We ran GW (G0W0 from r2SCAN) on BiMg2ScO6 in R3 and found that its theoretical smallest direct gap is 4.14 eV, its QP renormalization factor Z_VBM is 0.74, its quasiparticle residue at the bottom of the conduction band is 0.79, its theoretical SOC-corrected band gap is 4.05 eV and its theoretical Eg^dir (with SOC) is 4.16 eV.

We ran HSE06 hybrid DFT on CaMg2WN4 in Pmn21, No. 31 and found that its theoretical smallest direct gap is 4.61 eV and its theoretical SOC-corrected band gap is 4.39 eV.

When Rb2UO2Cl4 in C2/m, No. 12 is calculated with r2SCAN+rVV10, the theoretical smallest direct gap is 2.50 eV and the theoretical SOC-corrected band gap is 2.23 eV.

We ran HSE06 hybrid DFT on ordered Rb1.5Na0.5USe3 in C2/m, No. 12 and found that its theoretical smallest direct gap is 2.16 eV.

We ran HSE06 hybrid DFT on Ag3Cd2PuO6 in C2/m and found that its theoretical smallest direct gap is 2.09 eV.

When TiPoO4 in I41/a is calculated with r2SCANh, the theoretical smallest direct gap is 3.89 eV and the density ρ is 7.40 g/cm^3.

When Ge3Te2Se in Pmmn is calculated with GW (G0W0 from HSE06), the theoretical smallest direct gap is 0.65 eV, the QP renormalization factor Z_VBM is 0.78, the quasiparticle residue at the bottom of the conduction band is 0.78, the theoretical SOC-corrected band gap is 0.49 eV and the theoretical Eg^dir (with SOC) is 0.57 eV.

When C15H10BF2N3O2 in P-1 is calculated with HSE06 hybrid DFT, the theoretical smallest direct gap is 2.15 eV and the theoretical SOC-corrected band gap is 2.15 eV.

We ran r2SCAN meta-GGA on Li7Ca2CuN4 in Imm2, No. 44 and found that its theoretical smallest direct gap is 0.67 eV.

When matlockite-type BiOI (at the r2SCAN+rVV10 geometry) is calculated with evGW0, the theoretical smallest direct gap is 3.18 eV. In experiments on it, the smallest direct gap is 1.94 eV (298 K, optical absorption).

When CsYTe2 in R-3m is calculated with HSE06 hybrid DFT, the theoretical smallest direct gap is 2.75 eV, the theoretical SOC-corrected band gap is 1.63 eV and the theoretical Eg^dir (with SOC) is 2.43 eV.

We ran HSE06 hybrid DFT on ZnGa2Cl6 in C2/c and found that its theoretical smallest direct gap is 4.63 eV and its theoretical SOC-corrected band gap is 4.63 eV.

We ran HSE06 hybrid DFT on FrAgGeO3 in C2/m, No. 12 and found that its theoretical smallest direct gap is 3.17 eV, its theoretical SOC-corrected band gap is 3.08 eV and its theoretical Eg^dir (with SOC) is 3.14 eV.

When NaCaMgFeSi4O12 in C2, No. 5 is calculated with HSE06 hybrid DFT, the theoretical smallest direct gap is 4.29 eV.

When LiCmSe2 in I41/amd is calculated with HSE06 hybrid DFT, the theoretical smallest direct gap is 2.51 eV and the theoretical SOC-corrected band gap is 2.19 eV.

When Sr2YGaCr2O7 in Ima2, No. 46 is calculated with HSE06 hybrid DFT, the theoretical smallest direct gap is 2.77 eV.